- MgNb4Se8 (F-43m), temperature: 300: Boltzmann equation in r2SCAN direction-averaged lattice contribution to the thermal conductivity at 300 K from Boltzmann transport theory at the r2SCAN level 5.94 W m-1 K-1, lowest principal lattice thermal conductivity at 300 K from the phonon Boltzmann equation with r2SCAN force constants 5.94 W m-1 K-1, highest-to-lowest directional ratio of lattice thermal conductivity κl at 300 K obtained by solving the BTE with r2SCAN force constants 1.00, mean phonon Γ/ω at 300 K (r2SCAN BTE) 0.83 %, ratio of coherence conductivity κc to total lattice thermal conductivity κL at 300 K (BTE with the r2SCAN functional) 1.88 %
- stannite-type Cu2ZnSiTe4, temperature: 300: Boltzmann equation in r2SCAN direction-averaged lattice contribution to the thermal conductivity at 300 K from Boltzmann transport theory at the r2SCAN level 8.36 W m-1 K-1, lowest principal lattice thermal conductivity at 300 K from the phonon Boltzmann equation with r2SCAN force constants 7.15 W m-1 K-1, highest-to-lowest directional ratio of lattice thermal conductivity κl at 300 K obtained by solving the BTE with r2SCAN force constants 1.25, mean phonon Γ/ω at 300 K (r2SCAN BTE) 1.04 %, ratio of coherence conductivity κc to total lattice thermal conductivity κL at 300 K (BTE with the r2SCAN functional) 1.08 %
- delafossite CuScO2 (R-3m), temperature: 300: Boltzmann equation in r2SCAN direction-averaged lattice contribution to the thermal conductivity at 300 K from Boltzmann transport theory at the r2SCAN level 22.37 W m-1 K-1, lowest principal lattice thermal conductivity at 300 K from the phonon Boltzmann equation with r2SCAN force constants 19.07 W m-1 K-1, mean phonon Γ/ω at 300 K (r2SCAN BTE) 1.65 %, ratio of coherence conductivity κc to total lattice thermal conductivity κL at 300 K (BTE with the r2SCAN functional) 0.67 %
- rhombohedral BaW6O12 (R-3), temperature: 300, grain: 50: Boltzmann equation in r2SCAN direction-averaged lattice contribution to the thermal conductivity at 300 K from Boltzmann transport theory at the r2SCAN level 4.34 W m-1 K-1, lowest principal lattice thermal conductivity at 300 K from the phonon Boltzmann equation with r2SCAN force constants 3.76 W m-1 K-1, highest-to-lowest directional ratio of lattice thermal conductivity κl at 300 K obtained by solving the BTE with r2SCAN force constants 1.46, mean phonon Γ/ω at 300 K (r2SCAN BTE) 1.27 %, ratio of coherence conductivity κc to total lattice thermal conductivity κL at 300 K (BTE with the r2SCAN functional) 4.13 %, isotropically averaged lattice contribution to the thermal conductivity for a crystallite size of 50 nm at 300 K (DFT, r2SCAN) 2.2 W m-1 K-1
- Cs2InGaTe4 (C2/c), temperature: 300: Boltzmann equation in r2SCAN+rVV10 direction-averaged lattice contribution to the thermal conductivity at 300 K from Boltzmann transport theory at the r2SCAN level 0.26 W m-1 K-1, lowest principal lattice thermal conductivity at 300 K from the phonon Boltzmann equation with r2SCAN force constants 0.18 W m-1 K-1, highest-to-lowest directional ratio of lattice thermal conductivity κl at 300 K obtained by solving the BTE with r2SCAN force constants 1.70, mode-averaged phonon linewidth normalized by frequency at 300 K in r2SCAN with van der Waals corrections 6.0 %, relative coherence contribution to the lattice thermal conductivity at 300 K (dispersion-corrected r2SCAN) 47 %